First-principles data

tetragonal BaIr2GaGe (#107) | r2SCAN meta-GGA | shear modulus μ: 54.3 GPa | elastic modulus: 132 GPa | ν: 0.21 | density ρ: 10.6 g/cm3 | bulk modulus: 68.9 GPa | elastic anisotropy (universal index): 0.78